## ZrSnO<sub>4</sub> (space group P2/c), temperature: 300
r2SCAN+rVV10 results
phonon thermal conductivity along the c axis at 300 K from r2SCAN Boltzmann transport calculations: 12.94 W/(m·K)
gain in phonon thermal conductivity at 300 K on removing isotope scattering (r2SCAN with a dispersion correction): 1.53 %

## Ba<sub>3</sub>InSn<sub>2</sub>O<sub>9</sub> (space group P-3m1)
DFT-r2SCAN results
Ba 5d projected DOS at the Fermi level (states/eV per Ba atom): 0.031
In 5s projected DOS at the Fermi level (states/eV per In atom): 0.00
In 5p projected DOS at the Fermi level (states/eV per In atom): 0.011
Sn 5s projected DOS at the Fermi level (states/eV per Sn atom): 0.00
Sn 5p projected DOS at the Fermi level (states/eV per Sn atom): 0.005
O 2p projected DOS at the Fermi level (states/eV per O atom): 0.70

## SrZn<sub>2</sub> (space group P6/mmm)
DFT-r2SCAN results
ρλ product along the least favorable axis: 12.0 ×10⁻¹⁶ Ω m²

## YVS<sub>4</sub> (space group P-1)
r2SCAN+rVV10 results
energy above the hull (EAH): 102 meV/atom
cohesive energy E<sub>c</sub>: 5.05 eV atom⁻¹
density: 3.04 g/cm³

## MgPd<sub>6</sub>Cu<sub>5</sub> (space group Immm)
DFT-r2SCAN results
real permittivity ε′ at 633 nm: -8.9
imaginary part of the relative permittivity at 633 nm: 21

## Pb2Mn3O8 (space group C2/m)
r2SCAN+U+rVV10 results
number of 6s electrons per lead atom in filled states: 1.8
barycentre of the filled part of the Pb 6s band referenced to the valence band edge E<sub>v</sub>: -5.66 eV
number of 6p electrons per lead atom in filled states: 0.9
barycentre of the filled part of the Pb 6p band referenced to the valence band edge E<sub>v</sub>: -3.52 eV
number of 3d electrons per manganese atom in filled states: 4.8
barycentre of the filled part of the Mn 3d band referenced to the valence band edge E<sub>v</sub>: -4.40 eV

## BeZn3Se3S (space group R3m)
DFT-PBEsol results
average high-frequency dielectric constant: 6.739
n<sub>avg</sub> (long-wavelength limit, mean over directions): 2.596

## copper dialuminide/germanium (001)
DFT-r2SCAN results
interfacial energy per unit area (γ<sub>int</sub>): 0.82 J m⁻²